## Pd2PtSe4 (Imma, orthorhombic)
HSE results
calculated band gap: 0.00 eV

## Sr3Ge2P4 (P21/c, monoclinic)
r2SCAN+rVV10 results
bulk modulus B: 55 GPa

## La6Au2PN (P21/c)
r2SCAN+rVV10 results
average Bader charge of La: 1.30 e
average Bader charge of Au: -2.08 e
average Bader charge of P: -1.82 e
average Bader charge of N: -1.84 e

## BaCF (C2/m, monoclinic)
r²SCAN results
effective mass mn* for electrons 6° away from the a axis: 0.60 m_0
effective mass of electrons along the crystallographic b axis: 1.2 m_0
me* (6° from c*): 1.3 m_0

## In2GaSiS3 (P-3m1, trigonal)
r²SCAN results
calculated Kane energy at the minimum direct band gap: 1.93 eV

## bixbyite indium oxide, Fe at the In position, crystallographic site 8a located at 0, 0, 0
r2SCAN with HSE06 band edges results
ZPL of the conduction-band-to-defect transition (initial charge state +1): 1.30 eV
dFC (electron capture, initial charge state +1): 0.98 eV
mean phonon energy ħω for electron capture at q = +1: 67 meV
lower bound on the Huang–Rhys factor S for electron capture in charge state +1: 14.5
classical barrier height Eb for radiationless electron capture at defect charge +1: 0.03 eV

## Si2GeSn (Pmm2), Bi substituting for Sn (next to 2 Ge and 2 Sn), 1 in 8
r2SCAN+SOC results
electronic DOS in a window of about ±0.4 eV centered on the Fermi energy: 0.173 states/eV per atom

## Mg4Sb2O (I4/mmm, tetragonal)
HSE results
calculated band gap: 0.69 eV

## LaPtInGa2 (P4/nmm, tetragonal)
r²SCAN results
ε2^inter(3 eV): 14
ε2^inter(5 eV): 7.6

## Nb2IrAl3 (10-10) (P63/mmc, hexagonal), 8.9 Å thick film
r²SCAN results
surface formation energy: 1.92 J/m²

## cubic zirconia(110) grown on trigonal SrMg2As2(10-11)
r2SCAN+rVV10 with HSE06 band edges results
valence band offset Ev(ZrO2) − Ev(SrMg2As2): -3.60 eV
conduction band offset Ec(ZrO2) − Ec(SrMg2As2): -0.459 eV

## Fe2CoSn3 (Cmmm), (041) surface
r²SCAN results
work function: 4.30 eV

## SrZn2N2 (P-3m1, trigonal)
r2SCAN+SOC results
remark: The undoped crystal's own electrons and holes change the coefficient by 10 μV/K or more up to 10¹⁸ per cm³ at 900 K, and the second set's often at heavier doping and lower temperature too. Those values hang on the gap, and on giving electrons and holes the same relaxation time. r2SCAN usually makes a gap too narrow. HSE06 gives these bands a gap of 1.65 eV
undoped Seebeck coefficient at 600 K in the density-of-states scattering model: -770 uV/K
undoped Seebeck coefficient at 900 K in the density-of-states scattering model: -504 uV/K

## Tl2Nb6VCl18 (R-3)
r2SCAN+U results
shortest Nb–Cl distance: 2.45 Å
shortest V–Cl distance: 2.56 Å
shortest Tl–Cl distance: 3.44 Å

## MgZn2-type CaCd2
r²SCAN results
stiffness matrix element C11: 85.1 GPa
stiffness matrix element C12: 28.7 GPa
stiffness matrix element C13: 24.6 GPa
stiffness matrix element C33: 93.6 GPa
stiffness matrix element C44: 24.9 GPa

## RbC3O3 (C2/m)
r²SCAN results
electronic dielectric constant: 3.49
lattice contribution to the permittivity ε_latt: 4.65
refractive index (RI): 1.87
n_max − n_min: 0.502
reflectivity below the band gap: 0.091
high-frequency polarizability α∞: 10.6 Å³ per formula unit

## NbAg3 (P4/nmm)
PET-OMat-S (machine-learned potential) results
lowest q = 0 optical phonon frequency ν_opt (minus sign if imaginary): 59.94 cm^-1

## La3In2Ga3O12 (Ia-3d, cubic)
r²SCAN results
shear modulus: 65 GPa
Young's modulus of elasticity: 171 GPa

## Ca2CuAu2 (Immm, orthorhombic)
r²SCAN results
stiffness matrix element C11: 97.1 GPa
stiffness matrix element C12: 78.6 GPa
stiffness matrix element C13: 37.0 GPa
stiffness matrix element C22: 85.8 GPa
stiffness matrix element C23: 47.6 GPa
stiffness matrix element C33: 93.6 GPa

## silver nitrate (AgNO3) (R-3c, rhombohedral), Hg at the Ag position, 1 of 6 replaced
r²SCAN results
cell length a: 5.174 Å
lattice constant c: 17.46 Å
avg. dopant–NN distance (6 neighbors): 2.616 Å
ΔV_atom/V_atom: 3.287 %

## B2AsN (P-4m2, tetragonal), +1% (001) biaxial strain
GGA-PBEsol results
lowest q = 0 optical phonon frequency ν_opt (minus sign if imaginary): 305.0 cm^-1

## CsNaThBr6 (P-31c)
r2SCAN+rVV10 results
average volume per atom: 41.4 Å³/atom

## CrIr3 (111) (Pm-3m, cubic), 8.7 Å thick film
LDA (VWN) results
calculated band gap: 0.00 eV

## cubic perovskite CsHgF3
GW (G₀W₀@PBE) results
calculated band gap: 2.40 eV